Computed values

orthorhombic Nb36MnSi23 (space group Pmm2)
functional: DFT (PBEsol)
unit cell volume: 935.4 Å³
number of formula units Z: 1

triclinic Ni2NbO5 (space group P-1)
functional: r²SCAN+U
unit cell volume (Z = 2): 169.0 Å³

tetragonal Cd2SO (space group P4/mmm)
functional: RPBE
unit cell volume: 72.25 Å³
number of formula units Z: 1

RhAl (space group P42/mmc)
functional: DFT (PBEsol)
unit cell volume: 111.3 Å³
number of atoms in the cell: 8

orthorhombic MgAl2B4 (space group Immm)
functional: DFT (PBEsol)
cell volume: 134.1 Å³
number of formula units Z: 2

monoclinic Hf3TiTa4Cr4 (space group P2/m)
functional: SevenNet-0 (machine-learned potential)
cell volume V: 203.0 Å³
number of formula units Z: 1

Ag2BrCl (space group Cmmm)
functional: DFT (PBEsol)
cell volume: 454.6 Å³
number of formula units Z: 4
volume per atom: 28.42 Å³

cubic NaMoC3 (space group Pm-3m)
functional: PET-MAD-S 1.6 (machine-learned potential)
unit cell volume (Z = 1): 67.24 Å³

tetragonal ZrCdAg2 (space group I-4m2)
functional: r²SCAN+SOC
unit cell volume: 151.5 Å³
number of atoms in the cell: 8

monoclinic ordered Ge0.125Si0.875 (space group Cm)
functional: DFT (PBEsol)
volume of the unit cell (16 atoms): 327.1 Å³

LaLuAg2Cu2Zn6 (space group Imm2)
functional: r²SCAN+D4
volume of the conventional unit cell (Z = 2): 408.6 Å³
volume per atom: 17.02 Å³

Ti3ZnC2 MAX phase
functional: DFT (PBEsol)
conventional cell volume (12 atoms): 147.3 Å³

NaYO2 (space group R-3m)
functional: r2SCAN meta-GGA
unit-cell volume (hexagonal axes): 165.4 Å³
number of formula units Z: 3

rhombohedral AlVO3 (space group R-3)
functional: HSE06 hybrid DFT
unit cell volume (hexagonal axes): 278.1 Å³
number of atoms in the cell: 30

monoclinic niobium dioxide (space group P2_1/c)
functional: r2SCAN meta-GGA
unit cell volume: 140.6 Å³
number of atoms in the cell: 12

orthorhombic Sc2HfO5 (space group Cmc2_1)
functional: DFT (PBE)
unit cell volume (Z = 4): 437.6 Å³
volume per atom: 13.67 Å³

tetragonal Fe4Pd4Ni5 (space group I4/m)
functional: PET-OMat-S (machine-learned potential)
unit cell volume: 329.5 Å³
number of formula units Z: 2

tetragonal TaWAu (space group P4/nmm)
functional: DFT (PBEsol)
volume of the unit cell (6 atoms): 99.66 Å³

tetragonal InGa2B2P5 (space group I-4m2)
functional: MACE-MPA-0 (machine-learned potential)
unit-cell volume: 352.3 Å³
number of formula units Z: 2

orthorhombic LaPdGe (space group Imm2)
functional: r2SCAN meta-GGA
unit-cell volume: 797.0 Å³
number of atoms in the cell: 36

hexagonal Lu5Sn3 (space group P6_3/mcm)
functional: r2SCAN meta-GGA
volume of the unit cell: 418.3 Å³
number of atoms in the cell: 16
volume per atom: 26.14 Å³

hexagonal ordered Mg0.25Zn0.75O (space group P6_3mc)
functional: r2SCAN meta-GGA
cell volume V: 189.0 Å³
number of atoms in the cell: 16

orthorhombic HgPt(CN)2 (space group Amm2)
functional: r²SCAN+rVV10
unit cell volume (Z = 2): 258.5 Å³
volume per atom: 21.54 Å³

orthorhombic ordered Mg0.25Hg0.75Se0.5Te0.5 (space group Cmm2)
functional: PET-MAD-S 1.6+D3(BJ) (machine-learned potential)
cell volume V: 500.6 Å³
number of atoms in the cell: 16
volume per atom: 31.29 Å³